Dy4Mg2ZrGeO12 [P-1], gap: G0W0
functional: G₀W₀@r2SCAN
remark: 4f levels left out
calculated minimum direct G0W0 band gap without excitonic effects: 7.04 eV